Crystal  Symmetry  Case  Theory  Mean atomic volume [Å3/atom]
KTiCl4  C2/c, #15  -  r²SCAN+U+rVV10  31.8
MgIn5Ga2  I4/mmm  -  r2SCAN meta-GGA  23.8
MgRh2Ir  Imm2  -  r2SCAN meta-GGA  14.2
MoIr2Zn  Cmmm, #65  -  GGA-PBEsol  14.0
Cr3Si-type Mo3Sn  -  -  GGA-PBEsol  16.2
BaCuSeO6  P312, #149  -  r2SCAN meta-GGA  13.7
SrAg2PbS4  I-42m, #121  -0.75% strain applied along the [100] axis  GGA-PBEsol  22.7
MgAuZn11  C2/m, #12  -  r2SCAN meta-GGA  15.4
Pt7Ni5  Pmm2, #25  -  PET-OMat-S (machine-learned potential)  13.8
FeTiF6  P-1, #2  -  r²SCAN+U  13.5
ordered SnS1.5Se0.5  Pmn21, #31  -  SCAN+rVV10  23.9
ZrAg5  C2/m, #12  -  MACE-MPA-0 (machine-learned potential)  18.7